Computed values

Compound; Symmetry; Functional; Result
Zn4Pt2Ca3; C2/m, no. 12; r²SCAN; "R(450 nm) 53 %; R(550 nm) 60 %; R(633 nm) 59 %; R(650 nm) 60 %"
CuGd3O6; P-1, no. 2; r²SCAN and HSE06; "high-frequency dielectric constant 4.71; ε_ion 12.8; refr. index 2.17; linear birefringence 0.371; sub-gap reflectivity R 0.136; electronic polarizability α_e 17.6 Å³ per formula unit"